formula, space group, case, theory, remark, result
Na3Cr2MoO6, "C2/m, monoclinic", -, r2SCAN+U, -, electron band mass 2.40 m₀
C6H16FeN2O6P2, "P-1, triclinic", -, r2SCAN+rVV10, -, Fe-site V_zz -3.26 ×10²¹ V/m²; iron electric field gradient (EFG) asymmetry parameter 0.60
cubic diamond (C), -, C-Ge pair (C(i)–Ge(C)), DFT-HSE06, Ge_C–C_i(-2) may not be converged, E_bind (> 0 is attractive) for (Ge(C)-C(i))′′ from Ge(C)^× + C(i)′′ 2.63 eV
ThSb, "Fm-3m, cubic", "(110)-oriented surface, ThSb termination above ThSb", r2SCAN+rVV10, -, surface energy σ 1.4 J m-2
β-NaFeO2-type MgSnN2, -, "O atom occupying a N lattice site (ON), 4a site at x = 0.08, y = 0.62, z = 0.38, in equilibrium with the competing phases the host would decompose into", r2SCAN with HSE06 band edges, -, E_form at the VBM (q = 0) 1.81 eV
CrN2, P63/mmc, "(0001) surface, ending in N over Cr", DFT-r2SCAN, -, surface energy σ 3.2 J m-2
K3ReS4, "Cmc21, orthorhombic", -, r2SCAN+rVV10 shifted to the HSE06 gap, -, computed optical absorption onset relative to E_g 0.12 eV; photon energy hν at the 10 per micron onset of direct absorption 1.91 eV; optical absorption coefficient for vertical transitions at a wavelength of 589 nm 18 per μm; photovoltaic efficiency limit of a 0.5 μm film from direct optical transitions 21.7 %
YPb2SbO6, "C2/m, monoclinic", applied [001]–[010] shear of +4.5%, DFT-HSE06, -, ⟨d_NN⟩ 2.119 Å; shortest O–X distance (X in the first shell) 1.966 Å; maximum distance from O to its first-shell neighbors 2.295 Å
CaSi2, "P4332, cubic", -, DFT-r2SCAN, -, interband imaginary permittivity ε″ at 0.5 eV 7.5; interband imaginary permittivity ε″ at 0.75 eV 7.4; interband imaginary permittivity ε″ at 1 eV 2.4; interband imaginary permittivity ε″ at 1.25 eV 6.5; interband imaginary permittivity ε″ at 1.5 eV 13; interband imaginary permittivity ε″ at 2 eV 23
Ca2NiNb2O8, "C2/c, monoclinic", -, r2SCAN+U, -, net magnetization 0.2 Bohr magnetons per atom
Ca2Co2B2P4O16(OH)2·4H2O, "P-1, triclinic", -, r2SCAN+U, -, energy above the hull (EAH) 0.0 meV/atom; density ρ 2.86 g/cc
BaIn2O4, "Pnma, orthorhombic", -, DFT-r2SCAN, -, E_form -2.2 eV/atom
Na4CdU3N8, "R-3m, rhombohedral", "Mg atom occupying a Na lattice site (MgNa), 3a site at x = 0, y = 0, z = 0, in equilibrium with the competing phases the host would decompose into", r2SCAN with HSE06 band edges, further charges may be stable, E_form at the VBM (q = +1) -0.84 eV; E_form at the VBM (q = 0) 1.07 eV
HgBeSe2, P-4m2, -, DFT-r2SCAN, -, "Pugh's ratio B/G 2.38; longitudinal speed of sound 3.81 km/s; shear sound velocity 1.98 km/s; average sound velocity 2.21 km/s; T_D 233 K; κ_L,min 0.54 W/m-K"
TaO(AsO4), P4/n, -, "r2SCAN, of the electrons alone, at long wavelengths", -, birefringence 0.031; refr. index 2.005
Tb4HfAl15, "R-3m, rhombohedral", -, DFT-r2SCAN, -, CIELAB lightness 80; CIE a* 0.00; b* -1; C* value in CIELAB color space 1